Simulation summary

Compound; Space group; System; Functional; Remark; Result
triclinic Cu2ZnSnSe3S; #1; H(i) center; HSE; -; "(+/0) charge transition level above the VBM 0.91 eV; (+/0) charge transition level below the CBM 0.00 eV"
monoclinic Ca2NiIrO6; #14; -; r2SCAN+U; -; "electron effective mass at 9° from the normal to the bc plane 3.7 mₑ; electron effective mass along a direction 9° from [001] 4.4 mₑ; electron mass parallel to the b-axis 7.6 mₑ"
orthorhombic ZnSiO3; #72; -; HSE; -; calculated VBM–CBM gap 5.71 eV
(1 0 1)-oriented tetragonal Tl2SeI4 surface; #139; 5.9 Å film; TASK; -; calculated VBM–CBM gap 2.14 eV
monoclinic GaAlSe3; #9; negative charge carriers (e⁻); r2SCAN with spin–orbit coupling; -; "thermoelectric power at 600 K and a carrier density of 1e+18 cm⁻³ -539 uV/K; thermoelectric power at 600 K and a carrier density of 1e+19 cm⁻³ -343 uV/K; thermoelectric power at 600 K and a carrier density of 1e+20 cm⁻³ -165 uV/K; thermoelectric power at 600 K and a carrier density of 1e+21 cm⁻³ -51 uV/K"
Ti4IrPd; P4/mmm; -; r²SCAN; -; "occupation n_3d per Ti atom 2.9; normalized first moment of the occupied Ti 3d projected density of states about EF -1.70 eV; occupation n_5d per Ir atom 8.0; normalized first moment of the occupied Ir 5d projected density of states about EF -3.75 eV; occupation n_4d per Pd atom 9.2; normalized first moment of the occupied Pd 4d projected density of states about EF -4.12 eV"
cubic DyRuGa3; #221; -; r²SCAN; -; compression modulus 123 GPa
hexagonal ScInS2; #194; -; MACE-MPA-0 (machine-learned potential); -; compression modulus 37 GPa
orthorhombic Mg3Ni2Ga3; #63; -; r²SCAN; -; "average Bader volume of Mg 6.6 Å3; average Bader volume of Ni 20.3 Å3; average Bader volume of Ga 23.4 Å3"
monoclinic RbScP2S7; #5; -; HSE; -; "calculated direct gap Eg^dir 3.12 eV; calculated fundamental gap including spin–orbit effects 3.12 eV"
Pm-3m Ti3AlN(110) on Fd-3m Gd2Sn2O7(110); -; -; r2SCAN+rVV10; this method failed a lab check: work of separation; ideal work of separation (W_sep) 3.73 J m⁻²
hexagonal Cs3B6H12S4Br; #186; -; HSE; -; "electronic contribution to the dielectric constant 2.89; refraction index 1.70; n_max − n_min 0.003; electronic zero-frequency reflectivity R(0) 0.067; electronic polarisability 38.4 Å³ per formula unit"
monoclinic Sr3Ag4Zn2; #12; -; r²SCAN; -; "L* 85; CIELAB red-green coordinate a* -2; color parameter b* -3; CIELAB chroma 3"
ScMg5; Cmmm; (151) surface; r²SCAN; -; surface energy γ 0.89 J m⁻²
triclinic C14H12N4O3; #2; -; r2SCAN+rVV10; -; "conduction-band density-of-states effective mass 9.2 mₑ; conduction band effective density of states Nc at room temperature 7e+20 cm^-3; ΔE to next CB 0.14 eV; hole effective mass 6.9 mₑ; m*_DOS,h 5.8 mₑ; valence-band effective DOS at room temperature 3.5e+20 cm^-3"
(0 0 1)-oriented trirutile Ta2VO6 surface; -; top layer half a layer of VO2, then TaO2; r2SCAN+U; -; atom-projected moment m of the V atoms closest to the surface 1.97 μ_B